{"formula": "NaAl₅Ge", "sg": "P4/nmm, no. 129", "xc": "r2SCAN+rVV10", "unit cell volume (Z = 2) [Å³]": 250.7}
{"formula": "Ta", "sg": "Im-3m", "xc": "PET-OMAD-S (machine-learned potential)", "unit cell volume [Å³]": 35.33, "number of atoms in the cell": 2, "volume per atom [Å³]": 17.67}
{"formula": "Rh₂VSi", "sg": "Cmcm, no. 63", "xc": "DFT-r2SCAN", "volume of the conventional unit cell (Z = 4) [Å³]": 214.2}
{"formula": "iron(II,III) sulfide (Fe₃S₄)", "sg": "C2/m, no. 12", "xc": "BLYP", "cell volume (Z = 2) [Å³]": 216.2, "volume per atom [Å³]": 15.44}
{"formula": "Pd₃Au₂", "sg": "C2/m, no. 12", "xc": "DFT-r2SCAN", "conventional cell volume [Å³]": 159.6, "number of formula units Z": 2, "volume per atom [Å³]": 15.96}
{"formula": "α-Sn", "sg": "Fd-3m", "xc": "MS-B86bl", "cell volume V [Å³]": 285.9, "number of atoms in the cell": 8, "volume per atom [Å³]": 35.74}
{"formula": "rock-salt europium sulfide", "xc": "optB88-vdW", "cell volume (8 atoms) [Å³]": 198.2}
{"formula": "Ba2Ca2ZnCd", "sg": "Pm", "xc": "DFT-PBEsol", "unit cell volume [Å³]": 228.8, "number of formula units Z": 1}
{"formula": "RbH₂SI", "sg": "Pmma, no. 51", "xc": "DFT-HSE06", "conventional cell volume [Å³]": 342.3, "number of formula units Z": 2}
{"formula": "La₂S₂Se", "sg": "Immm, no. 71", "xc": "DFT-r2SCAN", "cell volume (Z = 2) [Å³]": 334.2}
{"formula": "PdTe₄", "sg": "C2/m, no. 12", "xc": "rev-vdW-DF2", "cell volume [Å³]": 303.4, "number of formula units Z": 2}
{"formula": "Cs₂RuF₆", "sg": "Fm3̄m, no. 225", "xc": "SevenNet-0 (machine-learned potential)", "cell volume (36 atoms) [Å³]": 769.9}
{"formula": "L12 zirconium trialuminide", "sg": "Pm3̄m, no. 221", "xc": "DFT-r2SCAN", "conventional cell volume [Å³]": 68.16, "number of formula units Z": 1, "volume per atom [Å³]": 17.04}
{"formula": "K₂LiP", "sg": "Cmcm, no. 63", "xc": "DFT (LDA)", "cell volume [Å³]": 419.0, "number of formula units Z": 4}
{"formula": "Sn3ZnO4", "sg": "P-1", "xc": "r2SCAN+D3(BJ)-ATM", "cell volume (16 atoms) [Å³]": 274.0}
{"formula": "Sc₃InN₄", "sg": "R3̄m, no. 166", "xc": "DFT-PBE", "cell volume V (hexagonal axes) [Å³]": 284.8, "number of atoms in the cell": 24}
{"formula": "RbZnSeH", "sg": "R3̄m, no. 166", "xc": "PET-OMAD-S (machine-learned potential)", "cell volume (hexagonal axes, Z = 6) [Å³]": 539.0}
{"formula": "ZrTaAg₈", "sg": "C2/m, no. 12", "xc": "MS-B86bl", "conventional cell volume (20 atoms) [Å³]": 350.3}
{"formula": "BaIrO3", "sg": "Pm-3m", "xc": "optB86b-vdW", "cell volume V [Å³]": 65.55, "number of formula units Z": 1}
{"formula": "SrGe2I3Br3", "sg": "Cm", "xc": "r2SCAN+rVV10", "unit-cell volume [Å³]": 635.1, "number of formula units Z": 2}
{"formula": "Ba5PbSr2Ta4O18", "sg": "P-6", "xc": "DFT-PBEsol", "cell volume [Å³]": 485.1, "number of formula units Z": 1, "volume per atom [Å³]": 16.17}
{"formula": "CsRbOsO₂F₄", "sg": "Cm, no. 8", "xc": "SevenNet-l3i5 (machine-learned potential)", "conventional cell volume [Å³]": 340.7, "number of atoms in the cell": 18}
{"formula": "copper(II) nitrate (Cu(NO₃)₂)", "sg": "P1̄, no. 2", "xc": "r2SCAN+U+rVV10", "unit-cell volume (27 atoms) [Å³]": 334.3}
{"formula": "MgZnTeSe", "sg": "R3m, no. 160", "xc": "DFT-r2SCAN", "volume of the conventional unit cell (hexagonal axes) [Å³]": 331.7, "number of formula units Z": 3, "volume per atom [Å³]": 27.64}